Computed values

[HSE06+SOC] calcium magnesium silicide (space group No. 62): relaxation-time-normalized electrical conductivity of the undoped crystal parallel to the a axis at 300 K = 0.010 ×10¹⁸ per Ω m s, relaxation-time-normalized electrical conductivity of the undoped crystal parallel to the a axis at 600 K = 0.40 ×10¹⁸ per Ω m s, relaxation-time-normalized electrical conductivity of the undoped crystal parallel to the a axis at 900 K = 1.6 ×10¹⁸ per Ω m s, intrinsic b-axis conductivity per unit relaxation time (σ_b/τ) at T = 900 K = 1.7 ×10¹⁸ per Ω m s
[r2SCAN+SOC] ordered Sr0.2Ca0.8Te (space group No. 139): relaxation-time-normalized electrical conductivity of the undoped crystal parallel to the a axis at 900 K = 0.00025 ×10¹⁸ per Ω m s, σ_c/τ (undoped, 900 K) = 0.00021 ×10¹⁸ per Ω m s
[r2SCAN+SOC] Hg2CdSe3 (space group No. 9) (remark: The undoped crystal's own electrons and holes change the coefficient by 10 μV/K or more up to 10¹⁹ per cm³ at 300 K, up to 10²⁰ at 600 K and up to 10²⁰ at 900 K, and the second set's often at heavier doping and lower temperature too. Those values, of which some even have their sign reversed, hang on the gap, and on giving electrons and holes the same relaxation time. r2SCAN can close a real gap): intrinsic conductivity per relaxation time σ/τ at 300 K along the least conductive axis = 0.57 ×10¹⁸ per Ω m s, intrinsic conductivity per relaxation time σ/τ at 600 K along the least conductive axis = 1.5 ×10¹⁸ per Ω m s, intrinsic conductivity per relaxation time σ/τ at 900 K along the least conductive axis = 2.8 ×10¹⁸ per Ω m s
[r2SCAN+SOC] Ta2Rh2InSb (space group No. 122) (remark: The undoped crystal's own electrons and holes change the coefficient by 10 μV/K or more up to 10¹⁹ per cm³ at 900 K, and the second set's often at heavier doping and lower temperature too. Those values hang on the gap, and on giving electrons and holes the same relaxation time. HSE06 gives these bands a gap of 1.21 eV): relaxation-time-normalized electrical conductivity of the undoped crystal parallel to the a axis at 600 K = 0.0017 ×10¹⁸ per Ω m s, relaxation-time-normalized electrical conductivity of the undoped crystal parallel to the a axis at 900 K = 0.051 ×10¹⁸ per Ω m s, σ_c/τ (undoped, 600 K) = 0.00076 ×10¹⁸ per Ω m s, σ_c/τ (undoped, 900 K) = 0.026 ×10¹⁸ per Ω m s
[r2SCAN+SOC] ScSe2 (space group No. 12) (remark: The undoped crystal's own electrons and holes change the coefficient by 10 μV/K or more up to 10¹⁹ per cm³ at 600 K and up to 10¹⁹ at 900 K, and the second set's often at heavier doping and lower temperature too. Those values hang on the gap, and on giving electrons and holes the same relaxation time. r2SCAN usually makes a gap too narrow. HSE06 gives these bands a gap of 0.87 eV): intrinsic conductivity per relaxation time σ/τ at 300 K along the least conductive axis = 0.00033 ×10¹⁸ per Ω m s, intrinsic conductivity per relaxation time σ/τ at 600 K along the least conductive axis = 0.042 ×10¹⁸ per Ω m s, intrinsic conductivity per relaxation time σ/τ at 900 K along the least conductive axis = 0.30 ×10¹⁸ per Ω m s
[r2SCAN+SOC] CuHg2InS4 (space group No. 31) (remark: The undoped crystal's own electrons and holes change the coefficient by 10 μV/K or more up to 10¹⁹ per cm³ at 300 K, up to 10²⁰ at 600 K and up to 10²⁰ at 900 K, and the second set's often at heavier doping and lower temperature too. Those values, of which some even have their sign reversed, hang on the gap, and on giving electrons and holes the same relaxation time. r2SCAN usually makes a gap too narrow. HSE06 gives these bands a gap of 0.73 eV): σ_c/τ (undoped, 300 K) = 0.49 ×10¹⁸ per Ω m s, σ_c/τ (undoped, 600 K) = 1.7 ×10¹⁸ per Ω m s, σ_c/τ (undoped, 900 K) = 3.4 ×10¹⁸ per Ω m s
[HSE06+SOC] AgHg2InS4 (space group Cm): intrinsic σ/τ along the most conductive axis at 600 K = 0.0066 ×10¹⁸ per Ω m s, intrinsic σ/τ along the most conductive axis at 900 K = 0.11 ×10¹⁸ per Ω m s, σ_2/τ (undoped, 600 K) = 0.0051 ×10¹⁸ per Ω m s, σ_2/τ (undoped, 900 K) = 0.087 ×10¹⁸ per Ω m s, intrinsic conductivity per relaxation time σ/τ at 600 K along the least conductive axis = 0.0047 ×10¹⁸ per Ω m s, intrinsic conductivity per relaxation time σ/τ at 900 K along the least conductive axis = 0.081 ×10¹⁸ per Ω m s
[r2SCAN+SOC] Ag2Sc2ZrS6 (space group No. 162) (remark: The undoped crystal's own electrons and holes change the coefficient by 10 μV/K or more up to 10¹⁸ per cm³ at 900 K, and the second set's often at heavier doping and lower temperature too. Those values hang on the gap, and on giving electrons and holes the same relaxation time. r2SCAN usually makes a gap too narrow. HSE06 gives these bands a gap of 1.69 eV): σ/τ (undoped, 600 K) = 0.00032 ×10¹⁸ per Ω m s, σ/τ (undoped, 900 K) = 0.021 ×10¹⁸ per Ω m s
[r2SCAN+SOC] SrAg2O4 (space group No. 88) (remark: The undoped crystal's own electrons and holes change the coefficient by 10 μV/K or more up to 10¹⁹ per cm³ at 900 K, and the second set's often at heavier doping and lower temperature too. Those values hang on the gap, and on giving electrons and holes the same relaxation time. r2SCAN usually makes a gap too narrow. HSE06 gives these bands a gap of 2.47 eV; The holes are so heavy that they may hop rather than move in bands, which the calculation assumes): relaxation-time-normalized electrical conductivity of the undoped crystal parallel to the a axis at 900 K = 0.0055 ×10¹⁸ per Ω m s, σ_c/τ (undoped, 900 K) = 0.0043 ×10¹⁸ per Ω m s
[r2SCAN+SOC] BaSr2Bi2 (space group No. 164) (remark: The undoped crystal's own electrons and holes change the coefficient by 10 μV/K or more up to 10¹⁸ per cm³ at 900 K, and the second set's often at heavier doping and lower temperature too. Those values hang on the gap, and on giving electrons and holes the same relaxation time. r2SCAN usually makes a gap too narrow. HSE06 gives these bands a gap of 1.01 eV): σ/τ (undoped, 600 K) = 0.00027 ×10¹⁸ per Ω m s, σ/τ (undoped, 900 K) = 0.015 ×10¹⁸ per Ω m s
[HSE06+SOC] SrCaZnN2 (space group No. 107): σ/τ (undoped, 900 K) = 0.00029 ×10¹⁸ per Ω m s
[HSE06+SOC] Cu2ZnSiTeSe3 (space group No. 8): σ/τ (undoped, 900 K) = 0.0019 ×10¹⁸ per Ω m s